Computed values

When L12 ScAl3 in Pm-3m is calculated with PET-OMAD-S (machine-learned potential), the conventional cell volume is 67.45 Å³ and the number of atoms in the cell is 4.

When chalcopyrite CuBSe2 is calculated with DFT (PBEsol), the conventional cell volume (Z = 4) is 265.7 Å³.

We ran SG4 on CuAgGeS2Te in P1, triclinic and found that its conventional cell volume is 132.6 Å³ and its number of atoms in the cell is 6.

When SrZnS2O8 in P-3m1 is calculated with MACE-MPA-0 (machine-learned potential), the conventional cell volume is 167.2 Å³, the number of formula units Z is 1 and the volume per atom is 13.94 Å³.

We ran r2SCAN meta-GGA on ZnTa2O6 in P42/mnm, tetragonal and found that its conventional cell volume is 206.5 Å³ and its number of atoms in the cell is 18.

When Hg3Be5S5Se3 in P3m1, trigonal is calculated with PET-MAD-S 1.6 (machine-learned potential), the conventional cell volume (16 atoms) is 308.8 Å³ and the volume per atom is 19.30 Å³.

We ran DFT (PBE) on ZrGeO4 in P-421m, tetragonal and found that its conventional cell volume is 136.9 Å³ and its number of formula units Z is 2.

We ran rVV10 on Sn4ZrS4Se6 in P3m1, trigonal and found that its conventional cell volume is 382.8 Å³, its number of atoms in the cell is 15 and its volume per atom is 25.52 Å³.

We ran r2SCAN meta-GGA on TbSF in P4/nmm, tetragonal and found that its conventional cell volume (Z = 2) is 99.04 Å³ and its volume per atom is 16.51 Å³.

When cubic perovskite CaSnO3 in Pm-3m, cubic is calculated with HSE06 hybrid DFT, the conventional cell volume is 64.62 Å³, the number of atoms in the cell is 5 and the volume per atom is 12.92 Å³.

When HfZr2N3 in P-3m1 is calculated with PET-OMAD-S (machine-learned potential), the conventional cell volume (12 atoms) is 139.7 Å³.

When Pb2HfTiO6 in R3m, rhombohedral is calculated with PBEsol+U, the conventional cell volume (hexagonal axes) is 394.2 Å³ and the number of atoms in the cell is 30.

We ran DFT (PBEsol) on ScHf3S6 in C2/m and found that its conventional cell volume (Z = 2) is 388.0 Å³ and its volume per atom is 19.40 Å³.

When LaSc(BO3)2 in R-3, rhombohedral is calculated with r2SCAN meta-GGA, the conventional cell volume (hexagonal axes, Z = 3) is 354.6 Å³.

We ran r2SCAN+rVV10 on Ta4OsSb4 in I4/m, tetragonal and found that its conventional cell volume (18 atoms) is 382.9 Å³.

When NaCuHgHfSSe3 in P1, triclinic is calculated with DFT (PBEsol), the conventional cell volume is 205.7 Å³, the number of atoms in the cell is 8 and the volume per atom is 25.71 Å³.

We ran GFN1-xTB (tight binding) on zinc-blende BeSe and found that its conventional cell volume (Z = 4) is 136.1 Å³ and its volume per atom is 17.01 Å³.

When Sc2Pd2LiAu in Amm2, orthorhombic is calculated with DFT (PBEsol), the conventional cell volume is 201.4 Å³ and the number of formula units Z is 2.

When SrY2S3 in Immm, orthorhombic is calculated with r2SCAN meta-GGA, the conventional cell volume (Z = 2) is 273.5 Å³.

We ran r2SCAN meta-GGA on MgAl2 in Fd-3m, cubic and found that its conventional cell volume (24 atoms) is 439.2 Å³ and its volume per atom is 18.30 Å³.

When SnCdTeSe in P4/mmm, tetragonal is calculated with r2SCAN meta-GGA, the conventional cell volume (4 atoms) is 110.7 Å³.

We ran r2SCAN meta-GGA on NaBrO3 in P213, cubic and found that its conventional cell volume (20 atoms) is 297.0 Å³ and its volume per atom is 14.85 Å³.

We ran r2SCAN meta-GGA on Ag2InSbSe4 in Fmm2, orthorhombic and found that its conventional cell volume is 893.1 Å³ and its number of atoms in the cell is 32.

We ran HSE06 hybrid DFT on CaY2Te4 in C2/m and found that its conventional cell volume is 492.5 Å³ and its number of formula units Z is 2.